{"formula": "CaY2HfCON2", "sg": "P4/nmm, #129", "xc": "r²SCAN", "shear modulus μ [GPa]": 126, "elastic modulus (E) [GPa]": 301}
{"formula": "Hf5Sn3 on top of Cd2SeTe(001)", "xc": "r2SCAN with HSE06 band edges", "remark": "this method failed its lab check", "Schottky barrier height for electrons [eV]": -0.24, "Schottky barrier height for holes [eV]": 1.33}
{"formula": "L10 MnAl", "case": "+1% uniaxial strain along [100]", "xc": "HSE06", "remark": "doubtful", "atomic volume [Å^3/atom]": 15.3}
{"formula": "amorphous Si18Ge9Te73", "xc": "HSE06", "remark": "a learned potential made the glass", "computed bandgap without tail states [eV]": 1.508}
{"formula": "LuNbS4", "sg": "C2/c, #15", "xc": "SevenNet-0 (machine-learned potential)", "wavenumber of the lowest-lying optical phonon at the Brillouin zone centre (negative if imaginary) [cm^-1]": 58.14}
{"formula": "hexagonal ZrO", "sg": "P-62m", "xc": "r²SCAN", "remark": "without LO-TO splitting", "top zone-centre optical mode [cm^-1]": 529}
{"formula": "trigonal Mg3Bi2", "xc": "OFR2", "C33 [GPa]": 78.1, "C44 [GPa]": 16.2, "C66 [GPa]": 16.4}
{"formula": "Tm5Ir3", "sg": "P6_3/mcm, #193", "xc": "r²SCAN", "R at λ = 450 nm [%]": 53, "R at λ = 550 nm [%]": 52, "R at λ = 633 nm [%]": 60, "R at λ = 650 nm [%]": 60}